First-principles data

Experimentally, CaMnO3 (Pnma) has a Néel temperature of 123 K (perovskite). At the HSE06 fit to orders, Monte Carlo level, perovskite CaMnO$_3$ (Pnma, orthorhombic) (transition: Néel) shows a Néel temperature by the fit to orders in HSE06 of 65 K.

According to HSE06 fit to orders, Monte Carlo, Nb$_2$VS$_4$ (Pmma, orthorhombic) (transition: Néel) (remark: from a model that lacks a coupling along its rows) has a Néel temperature by the fit to orders in HSE06 of 205 K.